Calculated properties

Calculations on HfTi2Ni2Pd2As4 [Pm, monoclinic] with r2SCAN yield an energy above hull of 38 meV/atom, a cohesive energy of 4.82 eV/atom, a states at Fermi level of 0.18 per eV per atom, an unenhanced Sommerfeld coefficient of 4.7 mJ/(mol K²), a density of 8.57 g/cm³ and a formation energy with spin-orbit coupling of -0.753 eV/atom.

Calculations on MgTi4N5 [Immm, orthorhombic] with r2SCAN yield an energy above hull of 7 meV/atom, a cohesive energy of 6.24 eV/atom, a states at Fermi level of 0.30 per eV per atom, an unenhanced Sommerfeld coefficient of 7.0 mJ/(mol K²) and a density of 4.99 g/cm³.

Calculations on FeNi3 [Pmmm, orthorhombic] with r2SCAN yield an energy above hull of 57 meV/atom, a cohesive energy of 4.73 eV/atom, a states at Fermi level of 0.74 per eV per atom, an unenhanced Sommerfeld coefficient of 7.00 mJ/(mol K²) and a density of 8.88 g/cm³.

Calculations on HfZr2In3 [Cmmm] with r2SCAN yield an energy above hull of 0.0 meV/atom, a cohesive energy of 4.53 eV/atom, a states at Fermi level of 0.57 per eV per atom, an unenhanced Sommerfeld coefficient of 8.10 mJ/(mol K²), a density of 8.98 g/cm³ and a formation energy with spin-orbit coupling of -0.382 eV/atom.

With r2SCAN, we obtain for Zr4Co2In3Ga2 [P2/m, monoclinic] an energy above hull of 47 meV/atom, a cohesive energy of 4.54 eV/atom, a states at Fermi level of 0.37 per eV per atom, an unenhanced Sommerfeld coefficient of 9.7 mJ/(mol K²) and a density of 7.64 g/cm³.

Calculations on Ca5Au5Zn2 [C2/m, monoclinic] with r2SCAN yield an energy above hull of 70 meV/atom, a cohesive energy of 3.23 eV/atom, a states at Fermi level of 0.50 per eV per atom, an unenhanced Sommerfeld coefficient of 14.2 mJ/(mol K²), a density of 7.70 g/cm³ and a formation energy with spin-orbit coupling of -0.697 eV/atom.

Calculations on Ti4ZnGaC2 [P-6m2] with r2SCAN yield an energy above hull of 39 meV/atom, a cohesive energy of 5.52 eV/atom, a states at Fermi level of 0.45 per eV per atom, an unenhanced Sommerfeld coefficient of 8.56 mJ/(mol K²) and a density of 5.33 g/cm³.

Calculations on Tm10Mn13C18 [I-43m] with r2SCAN yield an energy above hull of 0.0 meV/atom, a states at Fermi level of 0.28 per eV per atom, an unenhanced Sommerfeld coefficient of 26.7 mJ/(mol K²), a density of 8.62 g/cm³ and a net moment without 4f moments of 0.00 μB per formula unit.